Computed values

## CaHf3N4 (calcium hafnium nitride) (P63/mmc)
DFT (r2SCAN) results
reflectance (450 nm): 12 %
reflectance (550 nm): 74 %
reflectance (633 nm): 81 %
reflectance (650 nm): 79 %

## Au3SiBi (Pmn21)
DFT (r2SCAN) results
reflectance (450 nm): 63 %
reflectance (550 nm): 62 %
reflectance (633 nm): 61 %
reflectance (650 nm): 61 %

## Sc2Zr3Zn2 (R3m)
DFT (r2SCAN) results
reflectance (450 nm): 56 %
reflectance (550 nm): 61 %
reflectance (633 nm): 58 %
reflectance (650 nm): 58 %

## intermetallic LaNi4Ir (Cmmm)
DFT (r2SCAN) results
reflectance (450 nm): 58 %
reflectance (550 nm): 63 %
reflectance (633 nm): 64 %
reflectance (650 nm): 64 %

## Cu5Sn2S7 (copper tin sulfide) (C2)
DFT (r2SCAN) results
reflectance (450 nm): 20 %
reflectance (550 nm): 25 %
reflectance (633 nm): 25 %
reflectance (650 nm): 25 %

## Ca3Au4Sb2 (C2/m)
DFT (r2SCAN) results
reflectance (450 nm): 54 %
reflectance (550 nm): 55 %
reflectance (633 nm): 52 %
reflectance (650 nm): 50 %

## Sr2PdPt3Al4 (P-4m2)
DFT (r2SCAN) results
reflectance (450 nm): 61 %
reflectance (550 nm): 65 %
reflectance (633 nm): 66 %
reflectance (650 nm): 67 %

## intermetallic NdCu4Ag (F-43m)
DFT (r2SCAN) results
reflectance (450 nm): 50 %
reflectance (550 nm): 57 %
reflectance (633 nm): 58 %
reflectance (650 nm): 59 %

## Zn6InGa12 (R-3m)
DFT (r2SCAN) results
reflectance (450 nm): 87 %
reflectance (550 nm): 87 %
reflectance (633 nm): 88 %
reflectance (650 nm): 88 %

## intermetallic Ca2YAg3 (P4/mmm)
DFT (r2SCAN) results
reflectance (450 nm): 43 %
reflectance (550 nm): 54 %
reflectance (633 nm): 55 %
reflectance (650 nm): 58 %

## TaSeS (P3m1)
r2SCAN+rVV10 results
reflectance (450 nm): 22 %
reflectance (550 nm): 39 %
reflectance (633 nm): 50 %
reflectance (650 nm): 51 %

## intermetallic La2PdAl3 (R-3m)
DFT (r2SCAN) results
reflectance (450 nm): 61 %
reflectance (550 nm): 61 %
reflectance (633 nm): 62 %
reflectance (650 nm): 62 %

## CuNbGeSi (P4/nmm)
DFT (r2SCAN) results
reflectance (450 nm): 54 %
reflectance (550 nm): 53 %
reflectance (633 nm): 55 %
reflectance (650 nm): 54 %

## Au5Bi6 (C2/m)
r2SCAN+rVV10 results
reflectance (450 nm): 72 %
reflectance (550 nm): 72 %
reflectance (633 nm): 74 %
reflectance (650 nm): 74 %

## Ir3PdSi4 (iridium palladium silicide) (Pm)
DFT (r2SCAN) results
reflectance (450 nm): 43 %
reflectance (550 nm): 42 %
reflectance (633 nm): 42 %
reflectance (650 nm): 41 %

## intermetallic TiTaMo (Cmcm)
DFT (r2SCAN) results
reflectance (450 nm): 51 %
reflectance (550 nm): 55 %
reflectance (633 nm): 62 %
reflectance (650 nm): 63 %

## intermetallic TaWIr2 (Pmma)
DFT (r2SCAN) results
reflectance (450 nm): 56 %
reflectance (550 nm): 51 %
reflectance (633 nm): 50 %
reflectance (650 nm): 50 %

## intermetallic MnFe4Ru (F-43m)
DFT (r2SCAN) results
reflectance (450 nm): 59 %
reflectance (550 nm): 57 %
reflectance (633 nm): 56 %
reflectance (650 nm): 56 %

## intermetallic Sc8Ti (I4/mmm)
DFT (r2SCAN) results
reflectance (450 nm): 43 %
reflectance (550 nm): 47 %
reflectance (633 nm): 50 %
reflectance (650 nm): 51 %

## intermetallic Ti3NbGa2 (P4/mmm)
DFT (r2SCAN) results
reflectance (450 nm): 49 %
reflectance (550 nm): 56 %
reflectance (633 nm): 58 %
reflectance (650 nm): 58 %

## intermetallic HfPd6Al5 (Immm)
DFT (r2SCAN) results
reflectance (450 nm): 50 %
reflectance (550 nm): 50 %
reflectance (633 nm): 54 %
reflectance (650 nm): 55 %

## ZrAgZn (C2/m)
DFT (r2SCAN) results
reflectance (450 nm): 53 %
reflectance (550 nm): 55 %
reflectance (633 nm): 57 %
reflectance (650 nm): 58 %

## MgPd2Te (magnesium palladium telluride) (P4/mmm)
DFT (r2SCAN) results
reflectance (450 nm): 47 %
reflectance (550 nm): 47 %
reflectance (633 nm): 45 %
reflectance (650 nm): 45 %

## Ru4Ba2Ge3As (Amm2)
DFT (r2SCAN) results
reflectance (450 nm): 40 %
reflectance (550 nm): 41 %
reflectance (633 nm): 38 %
reflectance (650 nm): 38 %